DFT results

r²SCAN with HSE06 band edges gives Ho on Bi's site in BaBiBS4 (C2/m) (remark: further charges may be stable; 4f levels left out) a transition level above valence band (+2/0) of 0.94 eV and a transition level below conduction band (+2/0) of 1.85 eV.
HSE06 predicts that Mg<sub>2</sub>GaO<sub>2</sub>(BO<sub>3</sub>) (Pbam) has an electronic permittivity of 3.05, a refractive index of 1.75, a birefringence of 0.009, a reflectance below the gap of 0.074 and an electronic polarisability of 8.14 Å³ per formula unit.
r²SCAN+rVV10 predicts that amorphous La61Si22Al11Zr6 oxide (remark: a learned potential made the glass; this method failed its lab check; its conductivities tend to be low) has a Allen-Feldman thermal conductivity at 300 K of 0.682 W/(m K) and a thermal diffusivity at 300 K of 0.323 mm²/s.
r²SCAN predicts that Au2TiAl (Fm-3m) (remark: has imaginary modes) has a most imaginary phonon frequency of -16 cm-1 and a highest phonon frequency of 266 cm-1.
r²SCAN gives VCrRh<sub>6</sub> (P-6m2) a magnon bandwidth of 238 meV.
r²SCAN with HSE06 band edges gives F on O's site in orthorhombic-I ZrO2 (Pbca) (site 8c at 0.13 0.71 0.37, in the growth that favours it most) (remark: further charges may be stable) a formation energy with Fermi level in mid gap of -1.72 eV.
r²SCAN predicts that SrAu<sub>5</sub>Si<sub>2</sub>Bi (P4/mmm) has an interband ε2 (0.5 eV) of 35, an interband ε2 (0.75 eV) of 25, an interband ε2 (1 eV) of 13, an interband ε2 (1.25 eV) of 12, an interband ε2 (1.5 eV) of 18 and an interband ε2 (2 eV) of 29.
PBEsol predicts that GaTlF6 (R-3) has a mean distance to the nearest neighbour of 1.934 Å, a lattice constant a of 5.183 Å, a lattice constant c of 14.09 Å and a mean distance from the Ga site to its 6 nearest neighbours of 1.900 Å.
r²SCAN+U predicts that (VO)2P2O7 (Pbcn) has a rms displacement at 298 K (O, a) of 0.088 Å, a rms displacement at 298 K (O, b) of 0.087 Å and a rms displacement at 298 K (O, c) of 0.089 Å.
r²SCAN+rVV10 predicts that Li<sub>6</sub>MgGa<sub>2</sub> (P-3m1) has a density of 2.34 g/cm³, an energy above competing phases of 28 meV/atom, a cohesive energy of 2.15 eV/atom and a states at Fermi level of 0.31 per eV per atom.
r²SCAN predicts that ZrFe<sub>2</sub>P<sub>2</sub> (I4/mmm) has an interband ε2 (3 eV) of 14 and an interband ε2 (5 eV) of 11.
r²SCAN predicts that Hf<sub>4</sub>MoPd<sub>3</sub> (P4/mmm) has an interband ε2 (3 eV) of 9.7 and an interband ε2 (5 eV) of 13.
r²SCAN predicts that Mg<sub>4</sub>IrPtAl<sub>2</sub> (P-6m2) has a states at Fermi level with spin-orbit coupling of 0.45 per eV per atom and a cohesive energy with spin-orbit coupling of 3.85 eV/atom.
r²SCAN gives Ba2In2Al (C2/m) a shear modulus of 15.2 GPa, a Young's modulus of 38.9 GPa, a Poisson ratio of 0.28, a density of 5.03 g/cm³, a hydrostatic bulk modulus of 28.8 GPa and a universal anisotropy index of 1.8.
r²SCAN+rVV10 gives stibnite Sb2S3 (Pnma) (at 300 K) a frequency below which heat is carried in 100 nm grains (50%) of 41 cm-1 and a frequency below which heat is carried in 100 nm grains (90%) of 133 cm-1.
r²SCAN with spin–orbit coupling gives PbSb<sub>2</sub>Te<sub>4</sub> (R-3m) (remark: The undoped crystal's own electrons and holes change the coefficient by 10 μV/K or more up to 10¹⁸ per cm³ at 300 K, up to 10¹⁹ at 600 K and up to 10²⁰ at 900 K, and the second set's often at heavier doping and lower temperature too. Those values hang on the gap, and on giving electrons and holes the same relaxation time. r2SCAN usually makes a gap too narrow. HSE06 gives these bands a gap of 0.12 eV) a undoped conductivity over relaxation time (a, 300 K) of 0.35 ×10¹⁸ per Ω m s, a undoped conductivity over relaxation time (a, 600 K) of 1.7 ×10¹⁸ per Ω m s, a undoped conductivity over relaxation time (a, 900 K) of 4.2 ×10¹⁸ per Ω m s, a undoped conductivity over relaxation time (c, 300 K) of 0.036 ×10¹⁸ per Ω m s, a undoped conductivity over relaxation time (c, 600 K) of 0.23 ×10¹⁸ per Ω m s and a undoped conductivity over relaxation time (c, 900 K) of 0.96 ×10¹⁸ per Ω m s.